crystal & symmetry & functional & result & observed \\
\hline
Sn$_{2}$Mn$_{6}$C & Fm-3m, No. 225 & r²SCAN & shear modulus 64 GPa; Young's modulus 155 GPa & - \\
Sc2HfRh3Si3 & Amm2 & r²SCAN & shear modulus 91.1 GPa; Young's modulus 233 GPa; Poisson ratio 0.28; density 7.79 g/cm³; hydrostatic bulk modulus 177 GPa; universal anisotropy index 0.26 & - \\
BiCdAs & R3m, No. 160 & r2SCAN+rVV10 & shear modulus 16 GPa; Young's modulus 44 GPa & - \\
ZnRh$_{9}$V$_{2}$ & P4/mmm, No. 123 & r²SCAN & shear modulus 133 GPa; Young's modulus 340 GPa; Poisson ratio 0.28; density 11.2 g/cm³; hydrostatic bulk modulus 256 GPa; universal anisotropy index 0.42 & - \\
Tl$_{3}$Mg$_{5}$ & Cmmm, No. 65 & r²SCAN & shear modulus 15 GPa; Young's modulus 41 GPa & - \\
TiZr$_{2}$C$_{3}$ & P-3m1, No. 164 & r²SCAN & shear modulus 172 GPa; Young's modulus 416 GPa & - \\
Be$_{17}$Zr$_{2}$ & R-3m, No. 166 & r²SCAN & shear modulus 151 GPa; Young's modulus 327 GPa & Young's modulus = 310 GPa (266 K) \\
YSc3Pd8Sn4 & R-3m & r²SCAN & shear modulus 35.6 GPa; Young's modulus 97.4 GPa; Poisson ratio 0.37; density 8.93 g/cm³; hydrostatic bulk modulus 123 GPa; universal anisotropy index 1.6 & - \\